Calculated properties

1. trigonal MgYPt₂Al₂ intermetallic [P3̄m1]: DFT (PBEsol) ab-plane ρ × λ 10.82 10⁻¹⁶ Ω m², ρ_0λ along c 11.31 10⁻¹⁶ Ω m², Poisson's ratio (Hill) 0.317, speed of sound (longitudinal, polycrystalline) 4.498 km/s, transverse elastic wave velocity in the polycrystal 2.327 km/s, Debye temperature (elastic) 296.8 K